Calculated properties

r2SCAN run on Ca3Ce2TiAs6 in C2/m finished: mean atoms-in-molecules (AIM) charge on Ca = 1.43 e, mean atoms-in-molecules (AIM) charge on Ce = 1.64 e, mean atoms-in-molecules (AIM) charge on Ti = 1.60 e, mean atoms-in-molecules (AIM) charge on As = -1.53 e
r2SCAN run on ErYO2(OH)2 in Pm finished: mean atoms-in-molecules (AIM) charge on Er = 2.20 e, mean atoms-in-molecules (AIM) charge on Y = 2.24 e, mean atoms-in-molecules (AIM) charge on O = -1.39 e, mean atoms-in-molecules (AIM) charge on H = 0.56 e
r2SCAN run on Cu2ScS3 in C2/m finished: mean atoms-in-molecules (AIM) charge on Cu = 0.56 e, mean atoms-in-molecules (AIM) charge on Sc = 1.81 e, mean atoms-in-molecules (AIM) charge on S = -0.97 e
r2SCAN run on Au2Zn2Al in Cmc21 finished: mean atoms-in-molecules (AIM) charge on Au = -1.36 e, mean atoms-in-molecules (AIM) charge on Zn = 0.42 e, mean atoms-in-molecules (AIM) charge on Al = 1.87 e